At the DFT-r2SCAN level, Lu₂BaTe₄ (Pnma) shows a unit cell volume of 967.4 Å³, a number of formula units Z of 4 and a volume per atom of 34.55 Å³.
According to SevenNet-0 (machine-learned potential), Co₂ZrP₂ (Fmmm) has a unit cell volume of 261.2 Å³ and a number of formula units Z of 4.
According to DFT-PBEsol, Pt₃Mo₂Mg (P4/mmm) has a unit cell volume (Z = 1) of 90.34 Å³.
According to DFT-r2SCAN, RhNb₆Ta₃ (P2₁/m) has a unit-cell volume of 350.8 Å³, a number of formula units Z of 2 and a volume per atom of 17.54 Å³.
According to r2SCAN+U+rVV10, CsRbMnBr4 (P21/m) has a cell volume V (14 atoms) of 509.0 Å³ and a volume per atom of 36.36 Å³.
At the r2SCAN+U level, K3CeNb2O8 (P-3m1) shows a conventional cell volume (Z = 1) of 259.3 Å³.
At the r2SCAN+U+rVV10 level, MnCaCsCl₆ (C2) shows a unit cell volume (Z = 2) of 584.6 Å³.
According to HSEsol, IrRuHfY (I4/mmm) has a cell volume V of 286.5 Å³ and a number of formula units Z of 4.
At the MS2 level, Hg₉Ru₉Sc₁₇ (Cm) shows a cell volume (Z = 2) of 1326 Å³.
According to DFT-r2SCAN, FeYGe₃ (Cmcm) has a volume of the unit cell of 357.0 Å³ and a number of formula units Z of 4.
At the r2SCAN+rVV10 level, NpKS₃ (Pm3̄m) shows a unit-cell volume (Z = 1) of 136.6 Å³.
According to DFT-PBE, Al₂Co (P3̄m1) has a unit-cell volume (Z = 1) of 40.99 Å³.
According to DFT-PBE, MnMo (Cmmm) has a unit cell volume (4 atoms) of 54.85 Å³.
At the DFT-PBE level, Bi4PO4Cl (C2/m) shows a unit cell volume of 390.5 Å³ and a number of formula units Z of 2.
According to DFT-PBEsol, AlCuPdIr (F4̄3m) has a volume of the unit cell (Z = 4) of 211.2 Å³.
According to DFT-r2SCAN, CdCa₄SrTe₆ (C2/m) has a conventional cell volume of 785.2 Å³ and a number of formula units Z of 2.
According to DFT-PBEsol, InPd₂Ca (Fm3̄m) has a unit cell volume of 296.2 Å³ and a number of atoms in the cell of 16.
According to r2SCAN+rVV10, Bi₃In₂Ca₂ (C2/m) has a unit cell volume of 460.0 Å³ and a number of formula units Z of 2.
According to DFT-PBEsol, Pt₂NbMg (P4/mmm) has a unit cell volume of 62.45 Å³ and a number of formula units Z of 1.
According to DFT (LDA), L10 FePt (P4/mmm) (remark: not the ground state) has a volume of the unit cell (2 atoms) of 25.82 Å³.
According to rev-vdW-DF2, rock-salt GeC (Fm-3m) has a cell volume (Z = 4) of 83.74 Å³ and a volume per atom of 10.47 Å³.
According to DFT-PBEsol, Pd₇VGe₂ (I4/mmm) has a conventional cell volume of 306.2 Å³ and a number of atoms in the cell of 20.
At the rVV10 level, PtZr₂S₂Se₄ (P3m1) shows a unit-cell volume of 213.0 Å³, a number of atoms in the cell of 9 and a volume per atom of 23.67 Å³.
According to MS2, α-MoNa₂O₄ has a conventional cell volume of 744.2 Å³ and a number of atoms in the cell of 56.